Computed values

compound, symmetry, system, theory, remark, result
CrNiAs₂(100) slab, "Pnnm, no. 58", "terminated by As over CrNi, As, As, CrNi, As, As, CrNi, As and As", r2SCAN, -, workfunction 4.86 eV
C₁₂H₁₄CuO₇P₂, "C2/c, no. 15", -, r2SCAN+rVV10, -, dE_g/dP -32.6 meV/GPa; theoretical V(dE_g/dV) 0.55 eV; theoretical volume deformation potential of the minimum direct band gap 0.45 eV; bulk modulus of elasticity 17.0 GPa
Li₅V(PO₄)₂F₂, "P2₁/c, no. 14", -, r2SCAN+U, -, energy above the ground-state hull 5 meV atom⁻¹; crystallographic density Dx 2.94 g/cm^3
LaCu2Ga3, P6/mmm, "Pb substituting for Ga, 1 in 18", vdW-DF3-opt1, doubtful: it includes the strain energy of another functional's geometry, substitution energy 1.20 eV
MgHgO₂, "R-3m, no. 166", La replacing Hg (LaHg), r2SCAN with HSE06 band edges, further charges may be stable, unpaired-electron count n_unp at a net charge of +2 1; unpaired-electron count n_unp at a net charge of +1 0.00; unpaired-electron count n_unp at a net charge of 0 1
NiSc₂SbO₆, "P-31m, no. 162", -, r2SCAN+U+rVV10, -, net magnetization 0.00 μB/atom
Ba₂Ir₃Sn₅, "Ibam, no. 72", -, r2SCAN, -, V/N 24.4 Å³ per atom
HfTiMnRu, "F-43m, no. 216", -, r2SCAN, -, C_abs/V of a small sphere in water (400–700 nm) 11 μm²/μm³; C_abs/V of a small sphere in water (700–1350 nm) 4.8 μm²/μm³